At the r²SCAN+rVV10 level, C30H32N2O2S2Si2 (P-1) shows a volume of 10.4 Å³/atom.

At the r²SCAN level, KIrF5 (C2/c) shows a Neel temperature of 2.7 K, a mean field temperature of 3.8 K, a Curie Weiss temperature of -4.0 K, a magnon bandwidth of 2.0 meV, a fastest magnon speed of 0.88 km/s and a slowest magnon speed of 0.65 km/s.

According to HSE06 + SOC, holes in the valence band of SrTe3O8 (P4_2/m) has a Seebeck coefficient at 300 K (doping 1e+18 per cm³) of 632 μV/K, a Seebeck coefficient at 300 K (doping 1e+19 per cm³) of 434 μV/K, a Seebeck coefficient at 300 K (doping 1e+20 per cm³) of 240 μV/K and a Seebeck coefficient at 300 K (doping 1e+21 per cm³) of 65 μV/K.

According to r²SCAN, Co2IrGa3 (P4/mmm) has an interband ε2 (0.5 eV) of 34, an interband ε2 (0.75 eV) of 31, an interband ε2 (1 eV) of 21, an interband ε2 (1.25 eV) of 18, an interband ε2 (1.5 eV) of 18 and an interband ε2 (2 eV) of 17.

At the PBEsol+DMFT level, MgCuO2 (Cmme) shows a largest lasting moment of a d shell in the paramagnet of 0.877 μB and a largest instantaneous moment of a d shell of 0.942 μB.

At the r²SCAN level, La4Co3 (R-3m) shows a log moment slope with log volume of 1.58 and a hydrostatic bulk modulus of 43.6 GPa.

At the r²SCAN level, Nb2V3Ni (R-3m) shows an elastic constant (C11) of 293 GPa, an elastic constant (C12) of 153 GPa, an elastic constant (C13) of 142 GPa, an elastic constant (C33) of 360 GPa, an elastic constant (C44) of 69.4 GPa and an elastic constant (C14) of 0.6 GPa.

At the PBE+D3 level, zinc-blende aluminum arsenide (F-43m) shows a highest phonon at Γ with LO-TO splitting of 394 cm⁻¹ and a LO phonon at Γ of 394 cm⁻¹. Measurements on it find a zone-centre LO phonon of 12.1 THz (cubic).

At the the study of a defect (r²SCAN+rVV10, against HSE06's band edges) level, N on O's site in SiOS3 (I-4) shows a defect's formation energy in mid-gap, under the growth that favours it of 1.52 eV.

At the r²SCAN level, NaCaNb3W3O18 (P-3m1) shows a volume of 13.5 Å³/atom.

At the B3LYP level, gamma-InSe (R3m) (+3% uniaxial strain along [1-100], other dimensions held) shows a theoretical smallest direct gap of 1.074 eV. As measured, unstrained InSe (rhombohedral, R3m) has a smallest direct gap of 1.35 eV.

According to HSE06, ZrSiPo (P4/nmm) has a volume of 24.4 Å³/atom.